compound, space group, system, method, remark, result
Mg4IrPtAl2, P-6m2, at 6 GPa, DFT-PBEsol, -, "near-Fermi-level density of states (DOS, window half-width ≈ 0.2 eV) 0.440 states/eV per atom"
Ca3Pt3In, Cmcm, -, DFT (r2SCAN), -, ħω_p 3.65 eV; root-mean-square Fermi velocity 5.74 ×10⁵ m/s; ρ·λ 22.5 ×10⁻¹⁶ Ω m²; lowest Drude plasma frequency 2.82 eV; largest principal value of ωp 4.63 eV; resistivity scaling figure of merit ρλ for the best axis 15.5 ×10⁻¹⁶ Ω m²
MnZr2Se4, C2/m, -, DFT (r2SCAN), -, E_form -1.39 eV atom⁻¹
Mg3Ag2Zn4, C2/m, -, DFT (r2SCAN), -, absorptive part of the interband relative permittivity at 0.5 eV 50; absorptive part of the interband relative permittivity at 0.75 eV 49; absorptive part of the interband relative permittivity at 1 eV 68; absorptive part of the interband relative permittivity at 1.25 eV 51; absorptive part of the interband relative permittivity at 1.5 eV 36; absorptive part of the interband relative permittivity at 2 eV 26
AgHg2BSe4, I-4, conduction electrons, r2SCAN+SOC, "The undoped crystal's own electrons and holes change the coefficient by 10 μV/K or more up to 10¹⁸ per cm³ at 600 K and up to 10¹⁹ at 900 K, and the second set's often at heavier doping and lower temperature too. Those values hang on the gap, and on giving electrons and holes the same relaxation time. r2SCAN usually makes a gap too narrow. HSE06 gives these bands a gap of 0.59 eV", thermoelectric power at 900 K and a carrier density of 1e+18 cm⁻³ -88 μV K⁻¹; thermoelectric power at 900 K and a carrier density of 1e+19 cm⁻³ -109 μV K⁻¹
IrRu, I41/amd, -, PET-OMat-S (machine-learned potential), -, cell volume per atom 14.1 Å³ per atom
SrRuTeO6, P312, -, DFT (r2SCAN), -, computed band gap Eg 0.40 eV
ScFe4Ru, F-43m, -, DFT (r2SCAN), -, n(Sc 3d) per atom summed over filled states 1.9; barycentre of the filled part of the Sc 3d band referenced to the Fermi energy -1.92 eV; n(Fe 3d) per atom summed over filled states 6.7; barycentre of the filled part of the Fe 3d band referenced to the Fermi energy -2.40 eV; n(Ru 4d) per atom summed over filled states 7.4; barycentre of the filled part of the Ru 4d band referenced to the Fermi energy -1.99 eV
FeCoAl2, P4/mmm, -, DFT (r2SCAN), -, E_form -0.35 eV atom⁻¹
La5Ru3Al2, I213, -, DFT (r2SCAN), -, αV/3 at 1000 K 12.4 ppm/K; αV/3 at 1300 K 12.4 ppm/K
Fr3AuCl2, Immm, -, r2SCAN+rVV10, -, electron mass parallel to the b-axis 0.43 m_0; electron effective mass along the a axis 0.69 m_0; me* along c 1.6 m_0
Ag2CuF5, Pbam, -, r2SCAN+U, -, mean Bader basin volume V_Bader of Ag 15.2 Å^3; mean Bader basin volume V_Bader of Cu 8.7 Å^3; mean Bader basin volume V_Bader of F 11.6 Å^3